Computed values

Task: estimate the r2SCAN+rVV10 result for SnTaS₃ [Pnma].
Answer: electrons per atom (filled shells, Sn 5s) 1.8, band centre from the Fermi level (filled shells, Sn 5s) -5.97 eV, electrons per atom (filled shells, Sn 5p) 1.7, electrons per atom (filled shells, Ta 5d) 3.7, electrons per atom (filled shells, S 3p) 4.5 and band centre from the Fermi level (filled shells, S 3p) -3.89 eV

Task: estimate the PBE0 result for CaZnSi₂O₆ clinopyroxene.
Answer: formation energy -2.75 eV per atom

Task: estimate the r2SCAN meta-GGA result for ScNi₂RuC [P4/mmm].
Answer: field gradient Vzz (C) -0.78 ×10²¹ V/m² and field gradient's asymmetry (C) 0.00

Task: estimate the r2SCAN meta-GGA result for ZrCuGa₂ [P4/mmm].
Answer: absorption of a small sphere in water (400 to 700 nm) 12 μm²/μm³ and absorption of a small sphere in water (700 to 1350 nm) 6.8 μm²/μm³

Q: What does r2SCAN meta-GGA give for La₄Si₃ [I-43d]?
A: The reflectance (450 nm) is 45 %, the reflectance (550 nm) is 46 %, the reflectance (633 nm) is 44 % and the reflectance (650 nm) is 44 %.

Q: What does r2SCAN meta-GGA give for SrFeF₆ [R-3m]?
A: The Curie temperature is 180 K, the mean field temperature is 242 K, the Curie Weiss temperature is 242 K and the magnon bandwidth is 63 meV.

Q: What does r2SCAN meta-GGA give for Rh₄Pt₃Cu [C2/m]?
A: The interband ε2 (0.5 eV) is 306, the interband ε2 (0.75 eV) is 166, the interband ε2 (1 eV) is 85, the interband ε2 (1.25 eV) is 55, the interband ε2 (1.5 eV) is 40 and the interband ε2 (2 eV) is 25.

Task: estimate the DFT-LDA result for In substituting for Y (next to 2 B and 4 Se) in Y5BSe4 [I4/m] (1 in 15).
Answer: density of states within about 0.4 eV of the Fermi level 0.389 states/eV per atom

Task: estimate the r2SCAN meta-GGA result for Pt₂ZnAl [P4/mmm].
Answer: shear modulus 76.7 GPa, Young's modulus 204 GPa, Poisson ratio 0.33, density 14 g/cm³, hydrostatic bulk modulus 197 GPa and universal anisotropy index 0.43

Task: estimate the PET-OMAD-S (machine-learned potential) result for Tl2AgRhH6 [P-3m1].
Answer: lowest optical phonon at the zone centre (negative if imaginary) -211.8 cm⁻¹

Task: estimate the r2SCAN meta-GGA result for DyOsB4 [Pbam].
Answer: bulk modulus 248 GPa

Q: What does HSE06 + spin-orbit coupling give for holes in the valence band of Cs₃GeF₇ [P4/mbm]?
A: The Seebeck coefficient at 600 K (doping 1e+18 per cm³) is 834 μV/K, the Seebeck coefficient at 600 K (doping 1e+19 per cm³) is 635 μV/K, the Seebeck coefficient at 600 K (doping 1e+20 per cm³) is 437 μV/K and the Seebeck coefficient at 600 K (doping 1e+21 per cm³) is 236 μV/K.

Task: estimate the r2SCAN+rVV10 result for RbHI [C2/m].
Answer: energy above hull 43 meV/atom, cohesive energy 2.64 eV/atom, density 3.09 g/cm³ and formation energy with spin-orbit coupling -1.090 eV/atom

Q: What does r2SCAN+rVV10 give for ScAsS₃ [Pnma]?
A: The electron mass (along b) is 0.18 m_e, the electron mass (along c) is 8.3 m_e and the electron mass (along a) is 16 m_e.

Task: estimate the r2SCAN + spin-orbit coupling result for free carriers (electrons) in CuIn₃P₂S₂ [P-4m2] (remark: The undoped crystal's own electrons and holes change the coefficient by 10 μV/K or more up to 10¹⁸ per cm³ at 600 K and up to 10¹⁹ at 900 K, and the second set's often at heavier doping and lower temperature too. Those values hang on the gap, and on giving electrons and holes the same relaxation time. r2SCAN usually makes a gap too narrow. HSE06 gives these bands a gap of 1.02 eV).
Answer: Seebeck coefficient at 600 K (doping 1e+18 per cm³) -196 μV/K and Seebeck coefficient at 600 K (doping 1e+19 per cm³) -118 μV/K

Q: What does r2SCAN+rVV10 give for BaAgBiTe₃ [P2₁/m]?
A: The energy above hull is 4 meV/atom, the cohesive energy is 3.42 eV/atom, the density is 6.78 g/cm³ and the formation energy with spin-orbit coupling is -0.797 eV/atom.

Task: estimate the r2SCAN meta-GGA result for YbBPO₅ [P3₂21].
Answer: nearest neighbours (B–O) 1.43 Å, nearest neighbours (P–O) 1.50 Å and nearest neighbours (Yb–O) 2.36 Å

Q: What does r2SCAN meta-GGA give for BaMg₃(CO₃)₄ [R32] (at 600 K)?
A: The frequency below which heat is carried in 100 nm grains (50%) is 84 cm-1 and the frequency below which heat is carried in 100 nm grains (90%) is 292 cm-1.

Task: estimate the r2SCAN meta-GGA result for Ba(SCN)Cl [P2₁/m] (at 300 K).
Answer: cubic forces at classical thermal displacements percent of harmonic 18

Task: estimate the r2SCAN+rVV10 with HSE06 band edges result for LaP(100) [Fm-3m]/LaCuOS(001) [P4/nmm].
Answer: valence offset (film less substrate) 0.366 eV and conduction offset (film less substrate) -2.42 eV

Q: What does r2SCAN meta-GGA give for Sr₅CaZn₄ [P4/mmm]?
A: The unscreened plasma energy of free electrons is 3.69 eV, the least unscreened plasma energy over polarisations is 3.13 eV, the lowest plasmon is 9.27 eV, the plasmonic quality −ε1/ε2 at 633 nm is 0.97, the sunlight absorbed by an opaque piece is 31 % and the daylight through a 10 nm film is 48 %.

Task: estimate the r2SCAN meta-GGA result for the (Sn_Si + Se_Si) complex in Si.
Answer: lowest energy found relative to the nearest pair (charge +2, 3.85 Å apart) 0.36 eV, lowest energy found relative to the nearest pair (charge +2, 4.52 Å apart) 0.36 eV and lowest energy found relative to the nearest pair (charge +2, 5.45 Å apart) 0.36 eV

Q: What does r2SCAN+U give for Mg₂MnWO₆ [R3]?
A: The field gradient Vzz (Mn) is 3.60 ×10²¹ V/m², the field gradient's asymmetry (Mn) is 0.00, the quadrupole coupling size (Mn) is 28.8 MHz, the highest NQR line (Mn) is 8.63 MHz, the field gradient Vzz (W) is 7.44 ×10²¹ V/m² and the field gradient's asymmetry (W) is 0.00.

Task: estimate the r2SCAN meta-GGA result for FeAs4 [C2221].
Answer: bulk modulus 111 GPa